First-principles data

With r2SCAN meta-GGA, we obtain for Al1 F1 O4 Se1 in C2/c, No. 15 an electron Frohlich coupling of 2.22, an electron polaron binding of 176 meV, an electron polaron mass of 0.90 m_e, a hole Frohlich coupling of 5.01, a hole polaron binding of 414 meV and a mean longitudinal polar phonon of 77 meV.

With r2SCAN meta-GGA, we obtain for barium indium oxide in Pmm2, No. 25 an electron Frohlich coupling of 1.49, an electron polaron binding of 75 meV, an electron polaron mass of 0.36 m_e and a mean longitudinal polar phonon of 49 meV.

Calculations on Ga1 In3 P4 in P-43m, No. 215 with r2SCAN meta-GGA yield an electron Frohlich coupling of 0.125, an electron polaron binding of 5.4 meV, an electron polaron mass of 0.093 m_e, a hole Frohlich coupling of 0.297, a hole polaron binding of 13 meV and a hole polaron mass of 0.58 m_e.

Calculations on brannerite-type magnesium metavanadate with r2SCAN meta-GGA yield an electron Frohlich coupling of 3.37, an electron polaron binding of 275 meV, a hole Frohlich coupling of 2.89, a hole polaron binding of 242 meV and a hole polaron mass of 4.3 m_e.

With r2SCAN meta-GGA, we obtain for Bi2Ge3O9 in P63/m an electron Frohlich coupling of 2.71, an electron polaron binding of 152 meV, an electron polaron mass of 1.5 m_e, a hole Frohlich coupling of 3.71, a hole polaron binding of 212 meV and a hole polaron mass of 3.8 m_e.

Calculations on Ag1 Ge1 In1 S4 in I-4, No. 82 with r2SCAN meta-GGA yield an electron Frohlich coupling of 0.595, an electron polaron binding of 19 meV, an electron polaron mass of 0.27 m_e, a hole Frohlich coupling of 1.55, a hole polaron binding of 50 meV and a hole polaron mass of 2.1 m_e.

With r2SCAN+rVV10 and r2SCAN, we obtain for MgCdSe2 in I-42d an electron Frohlich coupling of 0.626, an electron polaron binding of 19 meV, an electron polaron mass of 0.19 m_e, a hole Frohlich coupling of 1.52, a hole polaron binding of 46 meV and a mean longitudinal polar phonon of 30 meV.

Calculations on inverse perovskite Sr3GeO in Pnma, No. 62 with r2SCAN+rVV10 and r2SCAN yield an electron Frohlich coupling of 0.518, an electron polaron binding of 13 meV, an electron polaron mass of 0.19 m_e, a hole Frohlich coupling of 0.552, a hole polaron binding of 14 meV and a hole polaron mass of 0.21 m_e.

With r2SCAN+rVV10 and r2SCAN, we obtain for Au1 Na2 Sb1 in Cmcm, No. 63 an electron Frohlich coupling of 0.458, an electron polaron binding of 8.0 meV, an electron polaron mass of 0.26 m_e and a mean longitudinal polar phonon of 17 meV.

With r2SCAN meta-GGA, we obtain for B3 Be2 K1 O7 in C2/c, No. 15 an electron Frohlich coupling of 2.19, an electron polaron binding of 184 meV, an electron polaron mass of 0.89 m_e, a hole Frohlich coupling of 6.04 and a mean longitudinal polar phonon of 81 meV.

Calculations on yttrium orthoscandate in R-3, No. 148 with r2SCAN meta-GGA yield an electron Frohlich coupling of 3.10, an electron polaron binding of 255 meV and a mean longitudinal polar phonon of 79 meV.

With r2SCAN meta-GGA, we obtain for Ca1 O6 Sn2 Sr1 in Pmn2_1, No. 31 an electron Frohlich coupling of 1.79, an electron polaron binding of 114 meV, an electron polaron mass of 0.55 m_e, a hole Frohlich coupling of 4.99, a hole polaron binding of 334 meV and a hole polaron mass of 12 m_e.

Calculations on CuAu-type InGaAs2 with r2SCAN+rVV10 and r2SCAN yield an electron Frohlich coupling of 0.047, an electron polaron binding of 1.5 meV, an electron polaron mass of 0.029 m_e, a hole Frohlich coupling of 0.141, a hole polaron binding of 4.3 meV and a hole polaron mass of 0.29 m_e.

With r2SCAN+rVV10 and r2SCAN, we obtain for Lu1 Se2 Tl1 in R-3m, No. 166 an electron Frohlich coupling of 2.42, an electron polaron binding of 49 meV, a hole Frohlich coupling of 1.22, a hole polaron binding of 24 meV, a hole polaron mass of 0.33 m_e and a mean longitudinal polar phonon of 19 meV.

With r2SCAN+rVV10 and r2SCAN, we obtain for Ge1 Se4 Ti1 in Cmc2_1, No. 36 an electron Frohlich coupling of 0.437, an electron polaron binding of 11 meV, an electron polaron mass of 0.76 m_e, a hole Frohlich coupling of 0.408, a hole polaron binding of 9.9 meV and a hole polaron mass of 0.59 m_e.

Calculations on C1 F2 Y2 in P-3m1, No. 164 with r2SCAN meta-GGA yield an electron Frohlich coupling of 1.54, an electron polaron binding of 97 meV, an electron polaron mass of 0.80 m_e and a mean longitudinal polar phonon of 62 meV.

With r2SCAN+rVV10 and r2SCAN, we obtain for Ca1 S3 Sr2 in P-3m1, No. 164 an electron Frohlich coupling of 1.65, an electron polaron binding of 65 meV, an electron polaron mass of 0.59 m_e, a hole Frohlich coupling of 2.19, a hole polaron binding of 87 meV and a hole polaron mass of 1.3 m_e.

Calculations on lead aluminate in Ama2, No. 40 with r2SCAN meta-GGA yield an electron Frohlich coupling of 4.62, an electron polaron binding of 199 meV, an electron polaron mass of 4.1 m_e, a hole Frohlich coupling of 6.60 and a mean longitudinal polar phonon of 40 meV.

Calculations on C6H6CuN5 in Pmmn, No. 59 with r2SCAN+rVV10 and r2SCAN yield an electron Frohlich coupling of 4.13, an electron polaron binding of 94 meV, an electron polaron mass of 9.5 m_e and a mean longitudinal polar phonon of 21 meV.